Calculated properties

Within PET-OMat-S (machine-learned potential), tetragonal Al10 Cu1 Ni8 Rh1 (space group I4/mmm) is found to have a unit cell volume of 492.1 Å³ and a number of atoms in the cell of 40.